DFT results

r2SCAN run on ZnGeN2 (P21/c), at 300 K finished: lattice thermal conductivity = 38 W/(m K), isotopically pure lattice thermal conductivity = 40 W/(m K), lattice thermal conductivity in 100 nm grains = 11 W/(m K), lattice thermal diffusivity = 15 mm²/s, isochoric heat capacity = 2.48 MJ/(m³ K), heat capacity weighted anharmonic linewidth percent of frequency = 0.84
r2SCAN run on LiNd2OsO6 (P21/c), at 600 K finished: lattice thermal conductivity = 2.0 W/(m K), isotopically pure lattice thermal conductivity = 2.0 W/(m K), lattice thermal conductivity in 100 nm grains = 1.7 W/(m K), lattice thermal diffusivity = 0.63 mm²/s, isochoric heat capacity = 3.20 MJ/(m³ K), heat capacity weighted anharmonic linewidth percent of frequency = 7.8
r2SCAN+U run on tetragonal Mg4VO5 (I4/m, no. 87), absolute temperature 300 K finished: lattice thermal conductivity (a) = 33 W/(m K), lattice thermal conductivity (b) = 33 W/(m K), lattice thermal conductivity (c) = 34 W/(m K)
r2SCAN+rVV10 run on trigonal BSeF (P3m1, no. 156), absolute temperature 600 K finished: lattice thermal conductivity = 6.0 W/(m K), isotopically pure lattice thermal conductivity = 6.0 W/(m K), lattice thermal conductivity in 100 nm grains = 3.8 W/(m K), lattice thermal diffusivity = 2.5 mm²/s, isochoric heat capacity = 2.36 MJ/(m³ K), heat capacity weighted anharmonic linewidth percent of frequency = 7.2
r2SCAN run on monoclinic Cu2Al2TeS3 (C2, no. 5), absolute temperature 600 K finished: lattice thermal conductivity (a) = 2.9 W/(m K), lattice thermal conductivity (b) = 2.3 W/(m K), lattice thermal conductivity (c) = 2.7 W/(m K)
r2SCAN run on tetragonal HfZr2Ni4Bi2Sb2 (I-42m, no. 121), absolute temperature 600 K finished: lattice thermal conductivity (a) = 3.3 W/(m K), lattice thermal conductivity (b) = 3.3 W/(m K), lattice thermal conductivity (c) = 3.3 W/(m K)
r2SCAN run on tetragonal RbLiZn2O3 (P42/mnm, no. 136), absolute temperature 300 K finished: lattice thermal conductivity = 3.9 W/(m K), isotopically pure lattice thermal conductivity = 3.9 W/(m K), lattice thermal conductivity in 100 nm grains = 2.7 W/(m K), lattice thermal diffusivity = 1.5 mm²/s, isochoric heat capacity = 2.60 MJ/(m³ K), heat capacity weighted anharmonic linewidth percent of frequency = 2.4
r2SCAN+U run on Ba2YFe3O8 (P4/mmm), at 600 K finished: lattice thermal conductivity (a) = 3.0 W/(m K), lattice thermal conductivity (b) = 3.0 W/(m K), lattice thermal conductivity (c) = 1.6 W/(m K)
r2SCAN+U run on rhombohedral MnFe2Sb2(PO4)6 (R-3, no. 148), absolute temperature 300 K finished: lattice thermal conductivity (a) = 1.2 W/(m K), lattice thermal conductivity (b) = 1.2 W/(m K), lattice thermal conductivity (c) = 1.2 W/(m K)
r2SCAN run on tetragonal Ba2Nb5O9 (P4/mmm, no. 123), absolute temperature 600 K (remark: metallic, and in good metals electrons carry most of the heat; by r2SCAN, their part is 31 W/(m K) at 300 K; the lattice part leaves out scattering by electrons, so may be too high) finished: lattice thermal conductivity (a) = 5.5 W/(m K), lattice thermal conductivity (b) = 5.5 W/(m K), lattice thermal conductivity (c) = 2.9 W/(m K)
r2SCAN run on tetragonal strontium magnesium molybdate, absolute temperature 300 K finished: lattice thermal conductivity = 2.5 W/(m K), isotopically pure lattice thermal conductivity = 2.5 W/(m K), lattice thermal conductivity in 100 nm grains = 2.3 W/(m K), lattice thermal diffusivity = 0.94 mm²/s, isochoric heat capacity = 2.65 MJ/(m³ K), heat capacity weighted anharmonic linewidth percent of frequency = 4.1
r2SCAN+rVV10 run on orthorhombic Ca5In2Sb6 (Pbam, no. 55), absolute temperature 600 K finished: lattice thermal conductivity (a) = 0.62 W/(m K), lattice thermal conductivity (b) = 0.65 W/(m K), lattice thermal conductivity (c) = 1.0 W/(m K)
r2SCAN+rVV10 run on orthorhombic Na2ZnBr4 (Pnma, no. 62), absolute temperature 300 K finished: lattice thermal conductivity (a) = 0.54 W/(m K), lattice thermal conductivity (b) = 0.70 W/(m K), lattice thermal conductivity (c) = 0.98 W/(m K)
r2SCAN run on Ta3Ge (I-4), at 600 K (remark: metallic, and in good metals electrons carry most of the heat; the lattice part leaves out scattering by electrons, so may be too high) finished: lattice thermal conductivity = 2.8 W/(m K), isotopically pure lattice thermal conductivity = 2.8 W/(m K), lattice thermal conductivity in 100 nm grains = 2.0 W/(m K), lattice thermal diffusivity = 1.2 mm²/s, isochoric heat capacity = 2.37 MJ/(m³ K), heat capacity weighted anharmonic linewidth percent of frequency = 1.5
r2SCAN+rVV10 run on tetragonal ordered Sr0.75Ca0.25S (P4/mmm, no. 123), absolute temperature 600 K finished: lattice thermal conductivity = 4.3 W/(m K), isotopically pure lattice thermal conductivity = 4.3 W/(m K), lattice thermal conductivity in 100 nm grains = 2.9 W/(m K), lattice thermal diffusivity = 2.7 mm²/s, isochoric heat capacity = 1.56 MJ/(m³ K), heat capacity weighted anharmonic linewidth percent of frequency = 3.3
r2SCAN+rVV10 run on orthorhombic aluminum selenide (Al2Se3) (Imm2, no. 44), absolute temperature 300 K finished: lattice thermal conductivity = 10 W/(m K), isotopically pure lattice thermal conductivity = 11 W/(m K), lattice thermal conductivity in 100 nm grains = 6.3 W/(m K), lattice thermal diffusivity = 6.8 mm²/s, isochoric heat capacity = 1.50 MJ/(m³ K), heat capacity weighted anharmonic linewidth percent of frequency = 0.84